Simulation summary

r2SCAN run on Pd6AuIn (space group #12) finished: Pd 4d partial density of states at the Fermi level per eV per Pd atom = 0.66, Au 5d partial density of states at the Fermi level per eV per Au atom = 0.15, In 5s partial density of states at the Fermi level per eV per In atom = 0.066, In 5p partial density of states at the Fermi level per eV per In atom = 0.27
r2SCAN run on PtAu7Zn4 (space group #2) finished: Pt 5d partial density of states at the Fermi level per eV per Pt atom = 0.25, Au 5d partial density of states at the Fermi level per eV per Au atom = 0.087, Zn 3d partial density of states at the Fermi level per eV per Zn atom = 0.005
r2SCAN+rVV10 run on Nd2Te5 (space group #63) finished: Nd 5d partial density of states at the Fermi level per eV per Nd atom = 0.048, Te 5s partial density of states at the Fermi level per eV per Te atom = 0.013, Te 5p partial density of states at the Fermi level per eV per Te atom = 0.19
r2SCAN run on Y2PdPt4Si3 (space group #115) finished: Y 4d partial density of states at the Fermi level per eV per Y atom = 0.56, Pd 4d partial density of states at the Fermi level per eV per Pd atom = 0.33, Pt 5d partial density of states at the Fermi level per eV per Pt atom = 0.40, Si 3p partial density of states at the Fermi level per eV per Si atom = 0.43
r2SCAN run on Ni7Al12 (space group #2) finished: Ni 3d partial density of states at the Fermi level per eV per Ni atom = 0.26, Al 3p partial density of states at the Fermi level per eV per Al atom = 0.17
r2SCAN run on NiIrGe (space group #62) finished: Ni 3d partial density of states at the Fermi level per eV per Ni atom = 0.88, Ir 5d partial density of states at the Fermi level per eV per Ir atom = 0.62, Ge 4s partial density of states at the Fermi level per eV per Ge atom = 0.031, Ge 4p partial density of states at the Fermi level per eV per Ge atom = 0.19
r2SCAN run on Pt2Ag6Au (space group C2/m) finished: Pt 5d partial density of states at the Fermi level per eV per Pt atom = 0.31, Ag 4d partial density of states at the Fermi level per eV per Ag atom = 0.047, Au 5d partial density of states at the Fermi level per eV per Au atom = 0.10
r2SCAN run on Sr2Ni4ZnSb3 (space group #115) finished: Sr 4d partial density of states at the Fermi level per eV per Sr atom = 0.41, Ni 3d partial density of states at the Fermi level per eV per Ni atom = 0.64, Zn 3d partial density of states at the Fermi level per eV per Zn atom = 0.007, Sb 5s partial density of states at the Fermi level per eV per Sb atom = 0.027, Sb 5p partial density of states at the Fermi level per eV per Sb atom = 0.40
r2SCAN+U run on Bi2NiCoO6 (space group #14) finished: Bi 6s partial density of states at the Fermi level per eV per Bi atom = 0.31, Bi 6p partial density of states at the Fermi level per eV per Bi atom = 0.027, Ni 3d partial density of states at the Fermi level per eV per Ni atom = 0.13, Co 3d partial density of states at the Fermi level per eV per Co atom = 0.35, O 2p partial density of states at the Fermi level per eV per O atom = 0.41
r2SCAN+rVV10 run on Ag3BO3 (space group #194) finished: Ag 4d partial density of states at the Fermi level per eV per Ag atom = 0.086, B 2p partial density of states at the Fermi level per eV per B atom = 0.00, O 2p partial density of states at the Fermi level per eV per O atom = 0.11
r2SCAN run on SrAu11Zn (space group #12) finished: Sr 4d partial density of states at the Fermi level per eV per Sr atom = 0.30, Au 5d partial density of states at the Fermi level per eV per Au atom = 0.078, Zn 3d partial density of states at the Fermi level per eV per Zn atom = 0.006
r2SCAN run on Co2NiZn8 (space group #71) finished: Co 3d partial density of states at the Fermi level per eV per Co atom = 0.46, Ni 3d partial density of states at the Fermi level per eV per Ni atom = 0.33, Zn 3d partial density of states at the Fermi level per eV per Zn atom = 0.006